Computed values

CaRuIn4 [Pmma] / r²SCAN / energy above the ground-state hull: 70 meV/atom / crystal binding energy relative to isolated atoms: 3.33 eV per atom / Fermi-level density of states: 0.58 per eV per atom / Sommerfeld constant without mass enhancement: 8.22 mJ/(mol K²) / density: 7.15 g/cm^3
CaPd4ZnSb2 [R-3m] / r²SCAN / energy above the ground-state hull: 106 meV/atom / crystal binding energy relative to isolated atoms: 3.73 eV per atom / Fermi-level density of states: 0.43 per eV per atom / Sommerfeld constant without mass enhancement: 8.08 mJ/(mol K²) / density: 8.39 g/cm^3 / energy of formation including the spin-orbit interaction: -0.594 eV per atom
SrMg3Ga2 [Immm] / r²SCAN / energy above the ground-state hull: 61 meV/atom / crystal binding energy relative to isolated atoms: 2.37 eV per atom / Fermi-level density of states: 0.31 per eV per atom / Sommerfeld constant without mass enhancement: 4.44 mJ/(mol K²) / density: 3.45 g/cm^3
SrPb3 [Pm-3m] / r²SCAN / energy above the ground-state hull: 8 meV/atom / crystal binding energy relative to isolated atoms: 3.01 eV per atom / Fermi-level density of states: 0.25 per eV per atom / Sommerfeld constant without mass enhancement: 2.36 mJ/(mol K²) / density: 9.40 g/cm^3 / energy of formation including the spin-orbit interaction: -0.467 eV per atom